Calculated properties

## W$_{54}$Ta$_{38}$Ir$_{8}$ glass
DFT-r2SCAN results
remark: a learned potential made the glass; some cells are partly ordered; this method failed its lab check
total thermal conductivity κ$_{tot}$ at 100 K: 2.12 W/m-K
total thermal conductivity κ$_{tot}$ at 150 K: 3.01 W/m-K
total thermal conductivity κ$_{tot}$ at 200 K: 3.88 W/m-K
total thermal conductivity κ$_{tot}$ at 250 K: 4.75 W/m-K
total thermal conductivity κ$_{tot}$ at 400 K: 7.40 W/m-K
total thermal conductivity κ$_{tot}$ at 500 K: 9.17 W/m-K

## W$_{78}$Ca$_{22}$ glass
DFT-r2SCAN results
remark: a learned potential made the glass; the alloy has partly unmixed; this method failed its lab check
total thermal conductivity κ$_{tot}$ at 100 K: 1.68 W/m-K
total thermal conductivity κ$_{tot}$ at 150 K: 2.40 W/m-K
total thermal conductivity κ$_{tot}$ at 200 K: 3.10 W/m-K
total thermal conductivity κ$_{tot}$ at 250 K: 3.79 W/m-K
total thermal conductivity κ$_{tot}$ at 400 K: 5.91 W/m-K
total thermal conductivity κ$_{tot}$ at 500 K: 7.34 W/m-K

## W$_{71}$Mg$_{29}$ glass
DFT-r2SCAN results
remark: a learned potential made the glass; the alloy has partly unmixed; some cells are partly ordered; this method failed its lab check
total thermal conductivity κ$_{tot}$ at 100 K: 1.82 W/m-K
total thermal conductivity κ$_{tot}$ at 150 K: 2.59 W/m-K
total thermal conductivity κ$_{tot}$ at 200 K: 3.35 W/m-K
total thermal conductivity κ$_{tot}$ at 250 K: 4.10 W/m-K
total thermal conductivity κ$_{tot}$ at 400 K: 6.35 W/m-K
total thermal conductivity κ$_{tot}$ at 500 K: 7.87 W/m-K